Calculations on ScS2 (C2/m) with r2SCAN yield a ⟨dNN⟩ (Sc site, 7-fold coordination) of 2.659 Å.